First-principles data

compound; symmetry; theory; cell volume [Å³]; number of atoms in the cell
AuO; C2/m; r2SCAN+rVV10; 119.3; 8